First-principles data

At the r2SCAN level, Ge4 Ta3 Y2 [P21/c] shows a conventional cell volume of 335.0 Å³, a number of atoms in the cell of 18 and a volume per atom of 18.61 Å³.